Calculated properties

DFT-r2SCAN run on VW₂B₆ in R3̄m finished: cell volume V (hexagonal axes) = 234.1 Å³, number of formula units Z = 3
DFT-PBEsol run on HfGeSi₄N₈ in F4̄3m finished: unit-cell volume (Z = 4) = 525.3 Å³
DFT (LDA) run on MoNiGe in P6̄m2 finished: cell volume V (Z = 1) = 38.93 Å³
DFT-PBEsol run on ordered AgCu₂AsSe₁.₅S₂.₅ in Cm finished: unit-cell volume (32 atoms) = 647.9 Å³, volume per atom = 20.25 Å³
DFT-HSE06 run on BaFeCuGa₅ in C2/m (remark: doubtful) finished: unit cell volume = 622.8 Å³, number of atoms in the cell = 32, volume per atom = 19.46 Å³
DFT-PBE run on IrCoSi₂ in P2₁ finished: unit cell volume (Z = 2) = 98.39 Å³
DFT-r2SCAN run on Ta2O5 in Pbam finished: unit cell volume = 242.0 Å³, number of formula units Z = 2
SevenNet-0 (machine-learned potential) run on ordered Hf₀.₅Zr₀.₅O₂ in I4₁/a finished: volume of the unit cell = 276.5 Å³, number of atoms in the cell = 24
BEEF-vdW run on TaV₂ Laves phase in Fd3̄m finished: conventional cell volume = 363.4 Å³, number of formula units Z = 8
PET-OMat-S (machine-learned potential) run on Hf₆VSiC₄ in P6̄m2 finished: volume of the unit cell (Z = 1) = 177.2 Å³
DFT-HSE06 run on α-SnS in Pnma finished: unit cell volume = 202.7 Å³, number of atoms in the cell = 8
PBE+D3 run on ordered Sn₀.₇₅Ge₀.₂₅O₂ in P2/m finished: cell volume = 160.8 Å³, number of atoms in the cell = 12
r2SCANh run on RbIn₃O₅ in Pnma finished: unit-cell volume (36 atoms) = 542.5 Å³
PET-OMat-S (machine-learned potential) run on Ta₂N in P6₃/mmc finished: conventional cell volume (Z = 2) = 82.26 Å³
DFT-r2SCAN run on CrIrAl₂ in Fm3̄m finished: volume of the unit cell = 220.0 Å³, number of atoms in the cell = 16
DFT-r2SCAN run on Ca₂LaPt₂PdGa₃ in Amm2 finished: volume of the unit cell = 368.6 Å³, number of atoms in the cell = 18
r2SCAN+rVV10 run on VSn₄S₈Se₂ in P3m1 finished: unit cell volume (15 atoms) = 340.9 Å³
DFT-r2SCAN run on SrRuO3 in P63mc finished: unit-cell volume (10 atoms) = 137.0 Å³
DFT-r2SCAN run on La₂O₂(CN₂) in P3̄m1 finished: unit cell volume (7 atoms) = 116.4 Å³, volume per atom = 16.63 Å³
DFT-r2SCAN run on Ti₆In₂Si in P6̄2m finished: cell volume = 162.8 Å³, number of formula units Z = 1
r2SCAN+rVV10 run on Rb4ThSe8 in I-4 finished: unit cell volume (Z = 2) = 1010 Å³
DFT-HSE06 run on CuBeBSe₃ in C222₁ finished: volume of the unit cell (24 atoms) = 407.8 Å³
DFT-r2SCAN run on LaW₄N₅ in P4/mmm finished: unit cell volume = 124.6 Å³, number of atoms in the cell = 10, volume per atom = 12.46 Å³
B3LYP run on CdHgZn4Se6 in P3m1 finished: conventional cell volume (Z = 1) = 316.6 Å³
MACE-MPA-0 (machine-learned potential) run on PbTiS₃ in Amm2 finished: unit cell volume = 232.3 Å³, number of atoms in the cell = 10
DFT-r2SCAN run on Cu₃VS₄ in P4̄3m finished: unit cell volume (Z = 1) = 141.8 Å³
DFT-r2SCAN run on Mn₈Ga₃Ge in Amm2 finished: volume of the unit cell (Z = 2) = 374.9 Å³, volume per atom = 15.62 Å³
PBE+D3(BJ) run on PbSiO₄ in I4₁md finished: unit cell volume = 266.1 Å³, number of formula units Z = 4
DFT-r2SCAN run on Rb₂Ra₂S₃ in C2/m finished: volume of the conventional unit cell = 610.2 Å³, number of atoms in the cell = 14
r2SCAN+rVV10 run on ordered Sn₂.₅Si₀.₅C in R3m finished: unit cell volume (hexagonal axes, 24 atoms) = 536.5 Å³, volume per atom = 22.35 Å³
DFT (LDA) run on SnZn₃Se₂Te₂ in Amm2 finished: volume of the conventional unit cell (16 atoms) = 417.0 Å³, volume per atom = 26.06 Å³
r2SCAN-L run on ZnBr₂ in I4₁/acd finished: cell volume V (96 atoms) = 2944 Å³